Calculated properties

Calculations on monoclinic S1 Te2 Zr1 (P21/m) with r2SCAN+D3(BJ) yield a mean separation ⟨d⟩ between sulfur and its 4 closest neighbors of 2.725 Å.